With DFT-PBEsol, we obtain for Hf₂N₂Se (space group P6₃/mmc) a direction-averaged n(0) of 3.116.